Calculations on the Mn-Pd compound Mn2Pd3 (space group I4/mmm, tetragonal) with DFT-r2SCAN yield a Mn–Pd nearest-neighbor distance of 2.65 Å.

Calculations on the Mn-Rh-Au compound Mn2RhAu (space group Pmmm, orthorhombic) with DFT-r2SCAN yield a first-neighbor distance r(Mn–Mn) of 2.65 Å, a Mn–Rh nearest-neighbor distance of 2.67 Å and a Mn–Au nearest-neighbor distance of 2.77 Å.

Calculations on AsTeSe (space group C2/m, monoclinic) with r2SCAN+rVV10 yield an As–Se nearest-neighbor distance of 2.37 Å and a first-neighbor distance r(Te–Te) of 2.76 Å.

Calculations on CrW2TeO12 (space group P1, triclinic) with DFT-r2SCAN yield a Cr–O nearest-neighbor distance of 1.62 Å, a W–O nearest-neighbor distance of 1.73 Å and a Te–O nearest-neighbor distance of 1.90 Å.

Calculations on C22H4F8O2 (space group P-1) with r2SCAN+rVV10 yield a C–H nearest-neighbor distance of 1.08 Å, a C–O nearest-neighbor distance of 1.22 Å, a C–F nearest-neighbor distance of 1.33 Å and a first-neighbor distance r(C–C) of 1.37 Å.

With DFT-r2SCAN, we obtain for the Mg-Fe-Zn compound Mg14FeZn (space group P-6m2, hexagonal) a first-neighbor distance r(Mg–Mg) of 3.01 Å, a Mg–Fe nearest-neighbor distance of 3.03 Å and a Mg–Zn nearest-neighbor distance of 3.04 Å.

With DFT-r2SCAN, we obtain for Zr3Ti3Ge2Si (space group P-62m) a Ti–Si nearest-neighbor distance of 2.54 Å, a Ti–Ge nearest-neighbor distance of 2.73 Å and a Zr–Si nearest-neighbor distance of 2.85 Å.

With r2SCAN+rVV10, we obtain for rubidium copper uranium selenide (RbCuUSe3) (space group Cmcm, orthorhombic) a Cu–Se nearest-neighbor distance of 2.42 Å, a U–Se nearest-neighbor distance of 2.82 Å and a Rb–Se nearest-neighbor distance of 3.41 Å.

With r2SCAN+rVV10, we obtain for Cs2CePr2Se6 (space group C2/m) a Ce–Se nearest-neighbor distance of 2.86 Å, a Pr–Se nearest-neighbor distance of 2.98 Å and a Cs–Se nearest-neighbor distance of 3.61 Å.

Calculations on barium strontium calcium sulfide (BaSrCa2S4) (space group Imma, orthorhombic) with r2SCAN+rVV10 yield a Ca–S nearest-neighbor distance of 2.86 Å, a Sr–S nearest-neighbor distance of 3.03 Å and a Ba–S nearest-neighbor distance of 3.08 Å.

Calculations on tetragonal Ruddlesden–Popper La4310 with r2SCAN+U yield a Ni–O nearest-neighbor distance of 1.90 Å and a La–O nearest-neighbor distance of 2.38 Å.

Calculations on the Mg-Au-Bi compound Mg6AuBi2 (space group P-62m, hexagonal) with DFT-r2SCAN yield a Mg–Au nearest-neighbor distance of 2.76 Å and a Mg–Bi nearest-neighbor distance of 2.98 Å.